crystal	space group	case	theory	result
PdSn	P213	spin-restricted	r²SCAN	formation enthalpy -0.36 eV per atom
RuSbPo	P21/c	121Sb Mössbauer spectrum	r²SCAN	isomer shift (IS) at the Sb site relative to InSb -0.26 mm/s; Sb quadrupole interaction eQV_zz -13.11 mm/s; EFG tensor eigenvalue Vzz for Sb 29.9 ×10²¹ V/m²; EFG asymmetry (Sb) 0.34